Simulation summary

Crystal  Symmetry  Method  Result
UIClF  #160  r2SCAN+rVV10  DOS effective mass m_d* of the conduction band 1.9 mₑ; effective density of states in the conduction band at 300 K 6.5e+19 per cm³; energy offset of the next same-spin conduction band 0.09 eV; m_dh* 33 mₑ; effective valence band density of states (300 K) 4.7e+21 per cm³; energy separation to the next valence band of the same spin 0.00 eV
Sc5Bi2As2  Cmce  DFT-r2SCAN  Sc 3d orbital occupancy per atom 1.9; centroid of the occupied Sc 3d PDOS (E_F = 0) -2.23 eV; Bi 6s orbital occupancy per atom 1.7; centroid of the occupied Bi 6s PDOS (E_F = 0) -11.39 eV; Bi 6p orbital occupancy per atom 4.0; centroid of the occupied Bi 6p PDOS (E_F = 0) -2.89 eV
YCu2Si  P63/mmc  r2SCAN+SOC  E_f -0.48 eV/atom
TiAl2Cl8  #15  r2SCAN+U+rVV10  C46 -2.6 GPa